DFT results

We ran LDA on Cs2LiMnC6N6 in Fm-3m (remark: other calculations of this phase find no net moment) and found that its total spin moment is 2.00 μB per formula unit.
When Al2C7N2Si7 in Cmc21, orthorhombic is calculated with r²SCAN, the magnetic moment per formula unit is 0.00 μB.
When CaO3Ti in R-3, rhombohedral is calculated with r2SCAN+U, the net magnetic moment is 0.00 μB/formula unit.
When BeKSb in P-6m2, hexagonal is calculated with r²SCAN, the magnetic moment is 0.00 μB per formula unit.
We ran vdW-DF2 on O3TiY in R-3c, rhombohedral (remark: another spin order may be lower) and found that its magnetic moment is 1.00 μB/formula unit.
When YPaH6 in Pm-3 is calculated with r²SCAN, the magnetic moment is 1.45 μB per formula unit.
We ran r²SCAN on LaRuIn in P-62m and found that its total spin moment per formula unit is 0.00 μB.
We ran HISS on CoFeGeRu in R3m, rhombohedral (remark: another spin order may be lower) and found that its magnetic moment per formula unit is 5.0 μB.
When Sr3Au2O6 in Amm2 is calculated with r²SCAN, the total spin moment is 0.00 μB/formula unit.
We ran r2SCAN+D4 on LaSe2S in Cmcm and found that its total magnetic moment is 0.00 μB per formula unit.
When LiNiPO4 in Pnma is calculated with r²SCAN (remark: in its own antiferromagnetic order), the magnetic moment is 0.00 μB per formula unit.
We ran r2SCAN+U on Pb2MnF6 in Fmm2 and found that its net moment is 0.00 μB/formula unit.
We ran r2SCAN+rVV10 on Hg2Sn2SbP3 in C2 and found that its magnetic moment per formula unit is 0.00 μB.
We ran PBE+U on Sr2MnF6 in Cmce and found that its magnetic moment is 0.00 μB per formula unit.
We ran r2SCAN+rVV10 on Ga4SnTe4Se in R3m and found that its magnetic moment per formula unit is 0.00 μB.
We ran r2SCAN+U on FeV3O8 in Cm and found that its net moment is 0.00 μB/formula unit.
We ran r²SCAN on ThWN3 in Pm-3m and found that its total magnetic moment is 0.00 μB per formula unit.
We ran r²SCAN on Mo3O4 in P63/m and found that its net moment is 0.00 μB/formula unit.
We ran GGA-PBEsol on PSU in P4/nmm, tetragonal (remark: the magnetic order is undecided) and found that its total magnetization per formula unit is 2.0 μB.
When Bi2Pb2Te5 in P-3m1, trigonal is calculated with r2SCAN+rVV10, the magnetic moment is 0.00 μB per formula unit.
When FeNi3 in Pmmn, orthorhombic is calculated with LDA, the total magnetic moment per formula unit is 4.45 μB.
We ran GGA-PBEsol on GeHMgRh in P4/nmm, tetragonal and found that its magnetic moment is 0.00 μB per formula unit.
We ran r²SCAN on Ge6Mn6Ti in Immm, orthorhombic and found that its net moment per formula unit is 13.55 μB.
We ran r²SCAN on Y2CoN3 in Immm (remark: the magnetic order is undecided) and found that its total magnetic moment per formula unit is 2.02 μB.